Calculated properties

BiF2Sr2 [I4/mmm] / r²SCAN+SOC / unit cell volume 237.8 Å³ / number of formula units Z 2
Al3Mn [Cmcm] / r2SCAN / unit-cell volume (Z = 4) 233.8 Å³
Ruddlesden–Popper O7Sr3V2 / r²SCAN+U / unit cell volume 302.4 Å³ / number of formula units Z 2
YSc5Ru4 [P4/mmm] / r2SCAN / cell volume 187.9 Å³ / number of atoms in the cell 10
CaMg5ZnCu [Imm2] / LDA / unit cell volume 332.3 Å³ / number of atoms in the cell 16
Na2AgGdBr6 [C2] / r²SCAN+rVV10 / unit cell volume 591.4 Å³ / number of atoms in the cell 20 / volume per atom 29.57 Å³
delafossite CuN2Nb / TM / unit cell volume (hexagonal axes) 147.6 Å³ / number of formula units Z 3 / volume per atom 12.30 Å³
CLaMo2Sn2 [P4/mmm] / HSE06 / unit-cell volume 114.8 Å³ / number of formula units Z 1 / volume per atom 19.13 Å³
LaCe3Pt16In4 [P-43m] / MACE-MPA-0 (machine-learned potential) / conventional cell volume (Z = 1) 455.0 Å³
CuGaGe2P4 [I-42m] / HSE06 / cell volume V 311.2 Å³ / number of formula units Z 2
MoO3 [P6_3/m] / r2SCAN / cell volume (24 atoms) 369.1 Å³ / volume per atom 15.38 Å³
ordered Mg0.25Cd0.5Hg0.25Te [Cm] / PBEsol / cell volume (16 atoms) 542.3 Å³
Y2Lu2S3O3 [C2] / PBE / unit-cell volume (20 atoms) 405.4 Å³
Cr2GaTa [P4/mmm] / WC / unit cell volume 55.02 Å³ / number of atoms in the cell 4
trigonal Cr2S3 / r2SCAN / unit-cell volume 345.8 Å³ / number of atoms in the cell 20 / volume per atom 17.29 Å³
IrPZr [P-62m] / r2SCAN / unit-cell volume 139.2 Å³ / number of atoms in the cell 9